First-principles data

formula & symmetry & theory & vibrational entropy at 50 K [J/(mol K)] & vibrational entropy at 100 K [J/(mol K)] & vibrational entropy at 200 K [J/(mol K)] & vibrational entropy at 298 K [J/(mol K)] & vibrational entropy at 600 K [J/(mol K)] & vibrational entropy at 1000 K [J/(mol K)] \\
\hline
ThTe2I2 & C2/m & r2SCAN+rVV10 & 58.0 & 122.0 & 201.0 & 249.5 & 335.5 & 399.0 \\
SrMn$_2$AsP & I4mm & DFT-r2SCAN & 19.0 & 59.0 & 125.0 & 170.0 & 254.0 & 317.0 \\
LiSr$_2$SiO$_4$F & P2$_1$/m & DFT-r2SCAN & 15.3 & 55.8 & 134.1 & 196.2 & 329.4 & 437.4 \\
AgInGeTe4 & I-4 & r2SCAN+rVV10 & 65.1 & 144.2 & 249.9 & 316.4 & 436.1 & 525.0 \\